First-principles data

formula & symmetry & case & functional & remark & result & observed \\
\hline
Pt7Pd & Fm-3m & +1.5% biaxial strain in the (001) plane & TM & - & calculated band-gap energy 0.00 eV & - \\
orthorhombic Ca-Zn compound Ca$_{3}$Zn$_{4}$ & Cmcm, orthorhombic & - & DFT (r2SCAN) & - & color coordinate L* 85; a* value 1; CIE b* 7; CIELAB chroma C* 7 & - \\
La4AsS3 & I4/mmm & - & r2SCAN+rVV10 & - & V/N 26.3 Å³/atom & - \\
orthorhombic La-Pd-Sn compound La$_{3}$Pd$_{2}$Sn$_{3}$ & Cmcm, orthorhombic & - & DFT (r2SCAN) & metallic, and in good metals electrons carry most of the heat & bulk modulus divided by modulus of rigidity 1.99; longitudinal elastic wave velocity (v$_{l}$) 3.93 km s⁻¹; shear wave velocity 2.16 km s⁻¹; average sound velocity 2.41 km s⁻¹; Debye temperature θ$_{D}$ 240 K; amorphous limit of the lattice thermal conductivity 0.51 W/(m K) & - \\
monoclinic Cr(BF$_{4}$)$_{2}$ & C2/c, monoclinic & - & r2SCAN + spin-orbit coupling & - & magneto-crystalline anisotropy energy density K$_{MCA}$ 0.53 MJ/m³; magnetic anisotropy energy (MAE) 0.44 meV per magnetic atom; μ₀H_a 3.8 T; hardness parameter κ 2.33; theoretical maximum energy product 24 kJ/m³; spin magnetisation 0.35 T & - \\
Ca2AgBiS4 & Fmm2 & Bi vacancy & r2SCAN with HSE06 band edges & - & (−3/−2) level relative to the valence band maximum 0.31 eV; (−3/−2) level's depth below the conduction band minimum 1.00 eV & - \\
hexagonal Sc-Mn-Sn compound ScMn$_{6}$Sn$_{6}$(10-11) surface & P6/mmm, hexagonal & 2 Sn termination above 3 Mn & DFT (r2SCAN) & - & direction-averaged surface stress (tensile positive) 1.0 N/m & - \\
Ga3Al3N5Sb & Pmm2 & - & SevenNet-0 (machine-learned potential) & without LO-TO splitting & maximum zone-center phonon frequency (no LO-TO splitting) 666 cm⁻¹ & - \\
monoclinic KRbTl$_{2}$O$_{2}$ (potassium rubidium thallium oxide) & Cm, monoclinic & (010) in-plane biaxial strain of -1.6% & DFT-PBEsol & - & lowest zone-centre optic mode frequency (negative when imaginary) 51.21 cm⁻¹; one-third of the trace of the high-frequency dielectric tensor 5.184; static refractive index n(0) averaged over directions 2.277 & - \\
orthorhombic AcBS$_{3}$ & Pna2$_{1}$, orthorhombic & - & DFT (r2SCAN) & - & Ac 6d orbital occupancy per atom 1.7; Ac 5f orbital occupancy per atom 0.4; occupied Ac 5f band centre relative to the VBM -2.58 eV; B 2p orbital occupancy per atom 2.3; S 3p orbital occupancy per atom 4.5; occupied S 3p band centre relative to the VBM -2.01 eV & - \\
cubic Zr-Ag-Au-In compound ZrAgAuIn & F-43m, cubic & - & DFT (r2SCAN) & - & N(E$_{F}$) 0.36 per eV per atom & - \\
YZnInS3 & Cmcm & - & DFT (r2SCAN) & - & ρ 4.12 g/cc & - \\
RuIrGe2 & Pmc21 & - & DFT (r2SCAN) & - & plasma frequency 2.88 eV; rms electron group velocity at E$_{F}$ 4.02 ×10⁵ m/s; ρ·λ 24.6 ×10⁻¹⁶ Ω m²; lowest plasma frequency ω$_{p}$ 2.44 eV; ω$_{p}$,max 3.58 eV; resistivity scaling figure of merit ρλ for the best axis 15.6 ×10⁻¹⁶ Ω m² & - \\
a-As$_{13}$Ge$_{12}$Ga$_{10}$Te$_{65}$ & - & - & r2SCAN+rVV10 & a learned potential made the glass & mass density 5.384 g/cc; Young's modulus (Y) 21.155 GPa; mean coordination number (MCN) 2.713; average nearest-neighbor bond length 2.664 angstrom; E$_{form}$ -0.013 eV atom⁻¹ & - \\
tetragonal V$_{2}$H (vanadium hydride) & I4$_{1}$/amd, tetragonal & - & DFT (r2SCAN) & - & mean Bader basin volume V$_{Bader}$ of V 12.0 Å3; mean Bader basin volume V$_{Bader}$ of H 4.5 Å3 & - \\
monoclinic Ca$_{2}$MoF$_{8}$ (calcium molybdenum fluoride) & C2/m, monoclinic & - & hybrid DFT (HSE06) & - & calculated band-gap energy 3.14 eV & - \\
W2PtPd3 & - & (110) film, about 9 Å thick (on the ordered crystal's own axes) & DFT (r2SCAN) & - & electronic DOS in a window of about ±0.2 eV centered on the Fermi energy 0.537 states/eV per atom & - \\
rhombohedral Mg$_{2}$Zn$_{3}$S$_{2}$Te$_{3}$ & R3m, rhombohedral & - & PET-MAD-S 1.6 (machine-learned potential) & - & heat of formation -0.91 eV atom⁻¹ & - \\
K4AuCuAsP & Cm & at 1 GPa & DFT (r2SCAN) & - & electron effective mass m* 0.35 m₀ & - \\
monoclinic Na$_{3}$TcCl$_{7}$ (sodium technetium chloride) & Cm, monoclinic & - & r2SCAN+rVV10 & - & mean atomic spin moment of technetium including its induced spin density 3 Bohr magnetons & - \\
aluminium chloride & R-3, #148 & - & r2SCAN+rVV10 & - & hull distance 0.0 meV atom⁻¹; cohesive energy 3.78 eV atom⁻¹; ρ 2.51 g/cc & AlCl3 (C2/m): cohesive energy = 333.6 kcal/mol; AlCl3 (D015, C2/m): density = 2.44 g/cm³ \\
In4Al3GaO12 & P-1 & - & DFT (r2SCAN) & - & electron effective mass m* 0.27 m₀ & - \\
γ-In$_{2}$Se$_{3}$ & P6$_{1}$, hexagonal & - & r2SCAN + spin-orbit coupling & - & intrinsic a-axis conductivity normalised by the relaxation time τ at 900 K 0.00076 ×10¹⁸ per Ω m s & - \\
monoclinic Rb$_{2}$Np$_{2}$SnSe$_{6}$ (rubidium neptunium tin selenide) & C2/m, monoclinic & - & r2SCAN+rVV10 & - & mean Bader basin volume V$_{Bader}$ of Rb 29.5 Å3; mean Bader basin volume V$_{Bader}$ of Np 20.6 Å3; mean Bader basin volume V$_{Bader}$ of Sn 24.2 Å3; mean Bader basin volume V$_{Bader}$ of Se 38.1 Å3 & - \\